Experimental results

[lab-measured] HfMoNbTiZr (Im-3m, bcc): Sommerfeld coefficient = 28.8 mJ/(mol K²)
[lab-measured] NdOs4Sb12: Sommerfeld coefficient = 520 mJ/(mol K²)
[lab-measured] SmTa2Al20 (Fd-3m, CeCr2Al20 type, heavy-fermion ordered state, below transition): Sommerfeld coefficient = 3197 mJ/(mol K²)
[lab-measured] C6Li (stage 1): Sommerfeld coefficient = 3.01 mJ/(mol K²)
[lab-measured] MnAs0.91P0.09: Sommerfeld coefficient = 11.6 mJ/(mol K²)
[lab-measured] NbNi2Al (Fm-3m, Heusler): Sommerfeld coefficient = 10.948 mJ/(mol K²)
[lab-measured] Cu (rough value): Sommerfeld coefficient = 0.669 mJ/(mol K²)
[lab-measured] Na (block sample, may be mixed bcc and hcp phases after cooling, 0.4 to 1 K): Sommerfeld coefficient = 1.36 mJ/(mol K²)
[lab-measured] Pt (face-centered cubic): Sommerfeld coefficient = 6.69 mJ/(mol K²)
[lab-measured] Au (Fm-3m, fcc): Sommerfeld coefficient = 0.699 mJ/(mol K²)
[lab-measured] Ca: Sommerfeld coefficient = 3.08 mJ/(mol K²)
[lab-measured] Zn: Sommerfeld coefficient = 0.653 mJ/(mol K²)